RbBe₂UCl₈ (No. 148) | r2SCAN+U shifted to the HSE06 gap | long-wavelength index of refraction: 1.73 | ion-clamped dielectric constant: 2.98 | optical constant n at 589 nm: 1.76 | birefringence in the long-wavelength limit: 0.010 | birefringence value (Δn) at λ = 589 nm: 0.012 | Abbe number V<sub>d</sub>: 28
Sr<sub>2</sub>CrO<sub>4</sub> (strontium chromium oxide) (No. 14) | r2SCAN+U shifted to the HSE06 gap | long-wavelength index of refraction: 1.89 | ion-clamped dielectric constant: 3.56 | optical constant n at 589 nm: 1.93 | birefringence in the long-wavelength limit: 0.074 | birefringence value (Δn) at λ = 589 nm: 0.081 | Abbe number V<sub>d</sub>: 28
SrSb<sub>2</sub>F<sub>10</sub> (No. 9) | r2SCAN+rVV10 shifted to the HSE06 gap | long-wavelength index of refraction: 1.55 | ion-clamped dielectric constant: 2.41 | optical constant n at 589 nm: 1.57 | birefringence in the long-wavelength limit: 0.030 | birefringence value (Δn) at λ = 589 nm: 0.034 | Abbe number V<sub>d</sub>: 48
Na<sub>2</sub>MgAlF<sub>7</sub> (sodium magnesium aluminum fluoride) (No. 74) | r2SCAN shifted to the HSE06 gap | long-wavelength index of refraction: 1.35 | ion-clamped dielectric constant: 1.81 | optical constant n at 589 nm: 1.35 | birefringence in the long-wavelength limit: 0.001 | birefringence value (Δn) at λ = 589 nm: 0.001 | Abbe number V<sub>d</sub>: 130; vs measured: refractive index = 1.346 (weberite, at 589 nm, least principal value)